Simulation summary

- BaZn₂Cl₆ (P3̄1m, #162): r2SCAN+rVV10 volume of the unit cell 233.8 Å³, number of formula units Z 1
- Sr₆AlGa₃As₈ (P1, #1): DFT-r2SCAN volume of the unit cell 487.6 Å³, number of atoms in the cell 18
- SnZrGe₂O₈ (Pmm2, #25): DFT-PBEsol unit cell volume (12 atoms) 128.8 Å³, volume per atom 10.73 Å³
- BaS₂O (Aea2, #41): DFT-PBEsol cell volume V (Z = 4) 413.7 Å³, volume per atom 25.85 Å³
- C₈H₂₀Cl₄N₂Pb (P2₁/c, #14): r2SCAN+rVV10 conventional cell volume (Z = 2) 753.9 Å³, volume per atom 10.77 Å³
- Tb3AlSi3O12 (Ia-3): DFT-r2SCAN unit cell volume (Z = 8) 1705 Å³
- InGa₂Al₃P₆ (P3m1, #156): SOGGA11-X volume of the conventional unit cell (Z = 1) 256.9 Å³
- YAgGa₂Al (F222, #22): DFT-r2SCAN unit-cell volume 378.6 Å³, number of formula units Z 4, volume per atom 18.93 Å³